Simulation summary

YNiSi (space group P-6m2) by r2SCAN, harmonic, at constant volume => harmonic heat capacity CV at 298 K (r2SCAN) 69.0 J/(mol K)
layered antiperovskite Li₇O₂Br₃ (space group I4/mmm) by r2SCAN, harmonic, at constant volume => harmonic heat capacity CV at 298 K (r2SCAN) 252 J/(mol K)
TlPaOCl4 (space group C2/m) by r2SCAN+rVV10, harmonic, at constant volume => harmonic heat capacity CV at 298 K (r2SCAN) 163.1 J/(mol K)
monoclinic PdZnBi₂O₆ (space group P2₁/c) by r2SCAN, harmonic, at constant volume => harmonic heat capacity CV at 298 K (r2SCAN) 206 J/(mol K)